Computed values

formula & space group & system & theory & result \\
\hline
yttrium oxysulfate & C2/c & (310) surface plane, O termination above 4 O & DFT-r2SCAN & specific surface energy 0.74 J/m^2 \\
NaZnHSe & R-3m & at T = 300 K & DFT-r2SCAN & lattice contribution to the thermal conductivity 1.9 W/m·K; isotopically pure κ$_{ph}$ 1.9 W/m·K; thermal diffusivity due to phonons 1.0 mm²/s; volumetric heat capacity at constant volume 1.82 MJ/(m³ K) \\
W(100) (Im-3m) on a TaN(100) (Fm-3m) substrate & - & - & r²SCAN+rVV10 & work of interfacial separation 6.41 J/m^2; shortest interatomic distance across the interface 2.14 Å; contact potential 1.10 eV \\
Sn$_7$Te$_{10}$ & R-3m & - & r²SCAN+rVV10 & ε$_1$ at 633 nm 6.4; imaginary part of the dielectric function at 633 nm 15 \\